Computed values

At the r²SCAN level, Ti₂Ta₂Rh (No. 139) shows a distance to the convex hull of 53 meV atom⁻¹, a cohesion energy of 6.50 eV atom⁻¹, a density of states at the Fermi energy of 0.98 per eV per atom, a band value of the electronic specific heat coefficient of 11.50 mJ/(mol K²), a crystal density of 11.37 g/cc and a formation energy with SOC of -0.356 eV atom⁻¹. At the r²SCAN level, TiPd2Pt (Cmcm) shows a distance to the convex hull of 16 meV atom⁻¹, a cohesion energy of 5.40 eV atom⁻¹, a density of states at the Fermi energy of 0.30 per eV per atom, a band value of the electronic specific heat coefficient of 2.84 mJ/(mol K²), a crystal density of 12.73 g/cc and a formation energy with SOC of -0.748 eV atom⁻¹. According to r²SCAN, ZrNi₈Au₃ (No. 160) has a distance to the convex hull of 95 meV atom⁻¹, a cohesion energy of 4.55 eV atom⁻¹, a density of states at the Fermi energy of 0.71 per eV per atom, a band value of the electronic specific heat coefficient of 20.2 mJ/(mol K²), a crystal density of 12.36 g/cc and a formation energy with SOC of -0.131 eV atom⁻¹. According to r²SCAN, Hf3GeO8 (P-43m) has a vibrational entropy S_vib at T = 50 K of 12 J/(mol K), a vibrational entropy S_vib at T = 100 K of 50 J/(mol K), a vibrational entropy S_vib at T = 200 K of 137 J/(mol K), a vibrational entropy S_vib at T = 298 K of 215 J/(mol K), a vibrational entropy S_vib at T = 600 K of 390 J/(mol K) and a vibrational entropy S_vib at T = 1000 K of 534 J/(mol K).